First-principles data

amorphous Sn38Zn36In26 oxide; r2SCAN+rVV10 (remark: a learned potential made the glass; this method failed its lab check; its conductivities tend to be low); Allen-Feldman thermal conductivity (100 K): 0.447 W/(m K); Allen-Feldman thermal conductivity (150 K): 0.592 W/(m K); Allen-Feldman thermal conductivity (200 K): 0.692 W/(m K); Allen-Feldman thermal conductivity (250 K): 0.762 W/(m K); Allen-Feldman thermal conductivity (400 K): 0.868 W/(m K); Allen-Feldman thermal conductivity (500 K): 0.899 W/(m K)
amorphous As17Ge16Se67; r2SCAN+rVV10 (remark: a learned potential made the glass; this method failed its lab check; its conductivities tend to be low); Allen-Feldman thermal conductivity (100 K): 0.126 W/(m K); Allen-Feldman thermal conductivity (150 K): 0.135 W/(m K); Allen-Feldman thermal conductivity (200 K): 0.138 W/(m K); Allen-Feldman thermal conductivity (250 K): 0.140 W/(m K); Allen-Feldman thermal conductivity (400 K): 0.143 W/(m K); Allen-Feldman thermal conductivity (500 K): 0.143 W/(m K)
non-crystalline BN:H (45 at.% B, 29 at.% N and 26 at.% H, mass density 2.031 g cm⁻³); r2SCAN+rVV10 (remark: a learned potential made the glass; this method failed its lab check; its conductivities tend to be low); Allen-Feldman thermal conductivity (600 K): 1.56 W/(m K)
non-crystalline Al₄₄.₈O₃₁.₅N₂₃.₈; r2SCAN+rVV10 (remark: a learned potential made the glass; this method failed its lab check; its conductivities tend to be low); Allen-Feldman thermal conductivity (100 K): 0.583 W/(m K); Allen-Feldman thermal conductivity (150 K): 0.956 W/(m K); Allen-Feldman thermal conductivity (200 K): 1.24 W/(m K); Allen-Feldman thermal conductivity (250 K): 1.45 W/(m K); Allen-Feldman thermal conductivity (400 K): 1.80 W/(m K); Allen-Feldman thermal conductivity (500 K): 1.91 W/(m K)
non-crystalline AgSe (atomic ratio Ag:Se = 19:81); r2SCAN+rVV10 (remark: a learned potential made the glass; this method failed its lab check; its conductivities tend to be low); Allen-Feldman thermal conductivity (600 K): 0.177 W/(m K)
non-crystalline Zn₃₇.₅Al₁₀O₅₂.₅; r2SCAN+rVV10 (remark: a learned potential made the glass; this method failed its lab check; its conductivities tend to be low); Allen-Feldman thermal conductivity (100 K): 0.441 W/(m K); Allen-Feldman thermal conductivity (150 K): 0.567 W/(m K); Allen-Feldman thermal conductivity (200 K): 0.651 W/(m K); Allen-Feldman thermal conductivity (250 K): 0.710 W/(m K); Allen-Feldman thermal conductivity (400 K): 0.800 W/(m K); Allen-Feldman thermal conductivity (500 K): 0.827 W/(m K)
non-crystalline Hf₁₈.₄Ta₁₂.₈O₆₈.₈; r2SCAN+rVV10 (remark: a learned potential made the glass; this method failed its lab check; its conductivities tend to be low); Allen-Feldman thermal conductivity (600 K): 0.910 W/(m K)
non-crystalline Hf₃₈.₄O₃₁.₄N₃₀.₂; r2SCAN+rVV10 (remark: a learned potential made the glass; this method failed its lab check; its conductivities tend to be low); Allen-Feldman thermal conductivity (600 K): 0.986 W/(m K)
non-crystalline La₃₁.₁Ba₇.₄Hf₂.₅O₅₉; r2SCAN+rVV10 (remark: a learned potential made the glass; this method failed its lab check; its conductivities tend to be low); Allen-Feldman thermal conductivity (600 K): 0.737 W/(m K)
non-crystalline Sn₂₁.₂Ga₉.₁W₃.₄O₆₆.₃; r2SCAN+rVV10 (remark: a learned potential made the glass; this method failed its lab check; its conductivities tend to be low); Allen-Feldman thermal conductivity (600 K): 0.888 W/(m K)
non-crystalline Al₂₈.₇Hf₆.₂Lu₃.₉O₆₁.₂; r2SCAN+rVV10 (remark: a learned potential made the glass; this method failed its lab check; its conductivities tend to be low); Allen-Feldman thermal conductivity (100 K): 0.396 W/(m K); Allen-Feldman thermal conductivity (150 K): 0.619 W/(m K); Allen-Feldman thermal conductivity (200 K): 0.795 W/(m K); Allen-Feldman thermal conductivity (250 K): 0.928 W/(m K); Allen-Feldman thermal conductivity (400 K): 1.15 W/(m K); Allen-Feldman thermal conductivity (500 K): 1.23 W/(m K)
non-crystalline AsTeSe (atomic ratio As:Te:Se = 29:18:53); r2SCAN+rVV10 (remark: a learned potential made the glass; this method failed its lab check; its conductivities tend to be low); Allen-Feldman thermal conductivity (600 K): 0.145 W/(m K)
amorphous Si52N23H18B7 at 2.011 g/cm³; r2SCAN+rVV10 (remark: a learned potential made the glass; this method failed its lab check; its conductivities tend to be low); Allen-Feldman thermal conductivity (600 K): 0.677 W/(m K)
non-crystalline SnAs₅SbTe₃; r2SCAN+rVV10 (remark: a learned potential made the glass; this method failed its lab check; its conductivities tend to be low); Allen-Feldman thermal conductivity (600 K): 0.156 W/(m K)
non-crystalline Al₂₃.₃Hf₁₈.₃O₃₂.₁N₂₆.₃; r2SCAN+rVV10 (remark: a learned potential made the glass; this method failed its lab check; its conductivities tend to be low); Allen-Feldman thermal conductivity (100 K): 0.349 W/(m K); Allen-Feldman thermal conductivity (150 K): 0.522 W/(m K); Allen-Feldman thermal conductivity (200 K): 0.663 W/(m K); Allen-Feldman thermal conductivity (250 K): 0.772 W/(m K); Allen-Feldman thermal conductivity (400 K): 0.960 W/(m K); Allen-Feldman thermal conductivity (500 K): 1.02 W/(m K)
non-crystalline SbSe₃; r2SCAN+rVV10 (remark: this method failed its lab check; its conductivities tend to be low); Allen-Feldman thermal conductivity (100 K): 0.139 W/(m K); Allen-Feldman thermal conductivity (150 K): 0.146 W/(m K); Allen-Feldman thermal conductivity (200 K): 0.148 W/(m K); Allen-Feldman thermal conductivity (250 K): 0.150 W/(m K); Allen-Feldman thermal conductivity (400 K): 0.151 W/(m K); Allen-Feldman thermal conductivity (500 K): 0.152 W/(m K)